formula	space group	case	functional	result
W5Se2	I4/mmm	-	HSE12	DOS within ~0.2 eV of E$_F$ 0.347 states/eV per atom
ZrNbMoCu	F$\bar{4}$3m	in the ZrNbMoIr lattice	LDA	DOS within ~0.2 eV of E$_F$ 0.853 states/eV per atom; average v$_F$ 3.862 10⁵ m/s
(100)-oriented LaRhPdSi$_2$ surface	I$\bar{4}$m2	8.3 Å thick film	PBEsol	DOS within ~0.2 eV of E$_F$ 0.506 states/eV per atom
Lu4AsTe3	Cmmm	at 1 GPa	PBEsol	DOS within ~0.2 eV of E$_F$ 0.385 states/eV per atom
PtP	R$\bar{3}$m	(0001)-plane biaxial strain: -3%	LDA	DOS within ~0.2 eV of E$_F$ 0.501 states/eV per atom; average v$_F$ 6.224 10⁵ m/s
Ca2Pt2Al	Immm	+1.5% uniaxial strain along [001], other dimensions held	PBEsol	DOS within ~0.2 eV of E$_F$ 0.434 states/eV per atom; strain energy per atom 1.349 meV atom⁻¹; applied uniaxial stress (σ > 0 for tension) 1.570 GPa
tetragonal SrCuO$_2$	-	(100)-plane biaxial strain: -3.6%	WC	DOS within ~0.2 eV of E$_F$ 0.184 states/eV per atom; average v$_F$ 6.533 10⁵ m/s
Ca$_2$CoO$_3$	P$\bar{3}$m1	in the Ca$_2$MnO$_3$ lattice	LDA	DOS within ~0.2 eV of E$_F$ 0.811 states/eV per atom; electron spin polarization in an energy window around E$_F$ -100 %; maximum atom-resolved spin moment 2.512 μ_B
Pt$_3$S$_2$	R32	-	r²SCAN-L	DOS within ~0.2 eV of E$_F$ 0.386 states/eV per atom
ReVB$_2$	Amm2	-	HSEsol	DOS within ~0.2 eV of E$_F$ 0.353 states/eV per atom; average v$_F$ 6.076 10⁵ m/s
Ca$_2$Ge$_4$AsP$_3$	Pm	-	rev-vdW-DF2	DOS within ~0.2 eV of E$_F$ 0.059 states/eV per atom
CdZnPb2Bi4	I-4	-	PBEsol	DOS within ~0.2 eV of E$_F$ 0.222 states/eV per atom; polycrystalline shear modulus in the Voigt-Reuss-Hill approximation 10.48 GPa; E$_{VRH}$ 28.65 GPa; stiffness matrix element C11 43.75 GPa; stiffness matrix element C12 31.58 GPa; stiffness matrix element C13 31.51 GPa
Cu$_2$HgO$_3$	R$\bar{3}$m	-	HSE06	DOS within ~0.2 eV of E$_F$ 0.513 states/eV per atom
CeRu2As2	#139	(001) plane strained biaxially by +2%	PBEsol+SOC	DOS within ~0.2 eV of E$_F$ 1.362 states/eV per atom; maximum atom-resolved spin moment 0.495 μ_B; maximum absolute local orbital moment 0.409 μ_B
Cu$_4$Al	-	(110)-oriented film, ~12 Å slab cut parallel to {210} of the cubic parent structure, with Ni occupying the outermost Cu sites	HISS	DOS within ~0.2 eV of E$_F$ 0.283 states/eV per atom
TiMo$_5$Ge$_2$	P$\bar{4}$m2	-	TM	DOS within ~0.2 eV of E$_F$ 0.465 states/eV per atom